{"formula": "Ni3FeS8", "sg": "R-3, rhombohedral", "xc": "PET-OMat-S (machine-learned potential)", "unit-cell volume (hexagonal axes) [Å³]": 516.1, "number of atoms in the cell": 36, "volume per atom [Å³]": 14.34}
{"formula": "FeMnB2", "sg": "I41md, tetragonal", "xc": "MACE-MPA-0 (machine-learned potential)", "conventional cell volume [Å³]": 123.8, "number of atoms in the cell": 16, "volume per atom [Å³]": 7.738}
{"formula": "ordered Mg1.5Zn0.5Au", "sg": "Cmmm, orthorhombic", "xc": "r2SCAN", "unit cell volume (12 atoms) [Å³]": 207.8, "volume per atom [Å³]": 17.31}
{"formula": "Fe5Ti", "sg": "F-43m, cubic", "xc": "SevenNet-l3i5 (machine-learned potential)", "unit cell volume [Å³]": 296.2, "number of formula units Z": 4, "volume per atom [Å³]": 12.34}
{"formula": "Sc3ZrSi3Bi", "sg": "Cmcm, orthorhombic", "xc": "r²SCAN+rVV10", "volume of the unit cell (Z = 4) [Å³]": 635.8, "volume per atom [Å³]": 19.87}
{"formula": "WZr3C4", "sg": "R-3m, rhombohedral", "xc": "r2SCAN", "unit cell volume (hexagonal axes, 24 atoms) [Å³]": 294.2}
{"formula": "ZnFe3Mn4C2", "sg": "I4/mmm, tetragonal", "xc": "r2SCAN", "cell volume [Å³]": 235.6, "number of formula units Z": 2}
{"formula": "Ru4Ba2Ge3As", "sg": "Amm2, orthorhombic", "xc": "r2SCAN", "unit-cell volume (Z = 2) [Å³]": 423.8, "volume per atom [Å³]": 21.19}
{"formula": "Mg3SeS2", "sg": "Immm", "xc": "r2SCAN", "unit-cell volume [Å³]": 221.6, "number of atoms in the cell": 12}
{"formula": "NbTeF2", "sg": "P4/mmm, tetragonal", "xc": "PBEsol", "unit cell volume (4 atoms) [Å³]": 87.91}
{"formula": "AlLa3C", "sg": "Pm-3m, cubic", "xc": "r2SCAN", "cell volume (Z = 1) [Å³]": 142.2}
{"formula": "IrRu6", "sg": "P-3m1, trigonal", "xc": "PW91", "unit cell volume (Z = 2) [Å³]": 195.9}
{"formula": "Cu3PtHg2", "sg": "P-3m1, trigonal", "xc": "r2SCAN", "unit-cell volume [Å³]": 90.34, "number of formula units Z": 1}
{"formula": "terbium manganite", "sg": "Pnma, orthorhombic", "xc": "AM05", "volume of the unit cell [Å³]": 222.0, "number of formula units Z": 4}
{"formula": "TaLu3O7", "sg": "Cmmm, orthorhombic", "xc": "SevenNet-l3i5 (machine-learned potential)", "volume of the unit cell [Å³]": 286.3, "number of atoms in the cell": 22}
{"formula": "Ca3BAsO3", "sg": "P63/mmc, hexagonal", "xc": "PBEsol", "unit cell volume [Å³]": 265.2, "number of formula units Z": 2}
{"formula": "platinum disulfide", "sg": "Pa-3, cubic", "xc": "optB88-vdW", "volume of the conventional unit cell [Å³]": 208.0, "number of formula units Z": 4}
{"formula": "Zn5Te4Se", "sg": "I-4, tetragonal", "xc": "HSEsol", "volume of the conventional unit cell [Å³]": 534.6, "number of formula units Z": 2, "volume per atom [Å³]": 26.73}
{"formula": "AlGaSc2O6", "sg": "Cm, monoclinic", "xc": "PBE", "volume of the unit cell [Å³]": 227.6, "number of formula units Z": 2}
{"formula": "Tl5CoFe4", "sg": "P4/mmm, tetragonal", "xc": "N12", "volume of the unit cell [Å³]": 167.0, "number of formula units Z": 1, "volume per atom [Å³]": 16.70}
{"formula": "NbTi2C2N", "sg": "I4mm, tetragonal", "xc": "r2SCAN", "volume of the conventional unit cell (Z = 2) [Å³]": 124.2}
{"formula": "LuLiO2", "sg": "Pnma, orthorhombic", "xc": "r2SCAN", "unit cell volume [Å³]": 188.5, "number of formula units Z": 4}
{"formula": "Rh2AlFeO6", "sg": "P-6m2, hexagonal", "xc": "r²SCAN+U", "unit-cell volume (Z = 1) [Å³]": 103.5}
{"formula": "PbSnO2Te", "sg": "I4mm", "xc": "SevenNet-l3i5 (machine-learned potential)", "volume of the conventional unit cell [Å³]": 199.6, "number of formula units Z": 2}